Simulation summary

[r2SCAN meta-GGA] MgZr5Sn3 (space group P63/mcm): ρλ along the worst axis = 50.2 ×10⁻¹⁶ Ω m², degree of spin polarization of the current = 3 %
[r2SCAN meta-GGA] SrFeRhSi2 (space group I-4m2): ρλ along the worst axis = 42.1 ×10⁻¹⁶ Ω m²
[r2SCAN meta-GGA] NbPtAuZn (space group P4mm): ρλ along the worst axis = 16.2 ×10⁻¹⁶ Ω m²
[r2SCAN meta-GGA] Ca2Zn3GaAl4 (space group P-4m2): ρλ along the worst axis = 21.5 ×10⁻¹⁶ Ω m²
[r2SCAN meta-GGA] SrInSi (space group C2/m): ρλ along the worst axis = 36.7 ×10⁻¹⁶ Ω m²
[r2SCAN meta-GGA] Mg3NiRh2Sn3 (space group P-62m): ρλ along the worst axis = 17.3 ×10⁻¹⁶ Ω m²
[r2SCAN meta-GGA] Ta2WCo9 (space group P4/mmm): ρλ along the worst axis = 23.3 ×10⁻¹⁶ Ω m², degree of spin polarization of the current = -25 %
[r2SCAN meta-GGA] Zr2Ta (space group Cm): ρλ along the worst axis = 17.2 ×10⁻¹⁶ Ω m²
[r2SCAN meta-GGA] PdAgAu (space group C2/m): ρλ along the worst axis = 16.2 ×10⁻¹⁶ Ω m²
[r2SCAN meta-GGA] Zr2MoB6 (space group P6/mmm): ρλ along the worst axis = 10.4 ×10⁻¹⁶ Ω m², degree of spin polarization of the current = -16 %
[r2SCAN meta-GGA] UIrAl (space group P-62m): ρλ along the worst axis = 81.9 ×10⁻¹⁶ Ω m²
[r2SCAN meta-GGA] HfTaMn (space group Imma): ρλ along the worst axis = 18.6 ×10⁻¹⁶ Ω m², degree of spin polarization of the current = 25 %
[r2SCAN meta-GGA] Y3Au4Sn4 (space group Immm): ρλ along the worst axis = 80.7 ×10⁻¹⁶ Ω m²
[r2SCAN meta-GGA] TmB2C2 (space group P4/mbm): ρλ along the worst axis = 15.5 ×10⁻¹⁶ Ω m²
[r2SCAN meta-GGA] La4NiAg3 (space group Pmm2): ρλ along the worst axis = 26.3 ×10⁻¹⁶ Ω m², degree of spin polarization of the current = -13 %
[r2SCAN meta-GGA] Ca2Zn4GeSi3 (space group P-4m2): ρλ along the worst axis = 124 ×10⁻¹⁶ Ω m²